Simulation summary

* CaAl2Ge2 (P-3m1), Al migration by the interstitial mechanism, path: the easiest that leads in all three directions: r2SCAN on a learned potential's paths Em (3D) 2.57 eV
* Ba2Bi3 (Immm), Bi migration by the vacancy mechanism, path: the easiest that leads in all three directions: r2SCAN+rVV10 on a learned potential's paths Em (3D) 1.91 eV